Calculated properties

Within MACE-MPA-0 (machine-learned potential), MgMnCr4Se8 (space group F-43m) is found to have a unit cell volume (Z = 4) of 1237 Å³.

Within DFT (PBEsol), orthorhombic Ni3Pd2PtCo2 (space group Pmm2, no. 25) is found to have a unit cell volume of 97.39 Å³ and a number of formula units Z of 1.

Within MACE-MPA-0 (machine-learned potential), orthorhombic CoNbTa (space group Fmmm, no. 69) is found to have a unit cell volume of 375.8 Å³ and a number of atoms in the cell of 24.

Within AM05, cubic Nb2Ta (space group Fd-3m, no. 227) is found to have a unit cell volume of 433.3 Å³ and a number of formula units Z of 8.

monoclinic NbVO4 (space group Pc, no. 7) was studied in DFT (PBEsol), where its unit cell volume (12 atoms) equals 129.9 Å³ and its volume per atom equals 10.82 Å³.

Within DFT (r2SCAN), rhombohedral TaTiMgLiO6 (space group R3, no. 146) is found to have a unit cell volume (hexagonal axes, Z = 3) of 312.0 Å³.

trigonal ZnBeTe2 (space group P3m1, no. 156) was studied in DFT (r2SCAN), where its unit cell volume (Z = 1) equals 102.4 Å³ and its volume per atom equals 25.61 Å³.

Within DFT (PBE), GaAlP2 (space group Cm) is found to have a unit cell volume of 667.6 Å³ and a number of formula units Z of 8.

monoclinic RuOF3 (space group Cc, no. 9) was studied in DFT (r2SCAN), where its unit cell volume equals 244.8 Å³ and its number of atoms in the cell equals 20.

Within r2SCAN+U, rhombohedral FeCuAc2O6 (space group R-3, no. 148) is found to have a unit cell volume (hexagonal axes) of 369.0 Å³ and a number of atoms in the cell of 30.

Within DFT (PBEsol), tetragonal Al4SnRhSc (space group P4/mmm, no. 123) is found to have a unit cell volume (7 atoms) of 123.5 Å³.

Within DFT (r2SCAN), tetragonal PbHfO4 (space group I4_1md, no. 109) is found to have a unit cell volume of 319.1 Å³ and a number of formula units Z of 4.